We ran r2SCAN on Ti2SrBaO6 in P4/mmm, tetragonal and found that its cell volume V is 123.3 Å³ and its number of atoms in the cell is 10.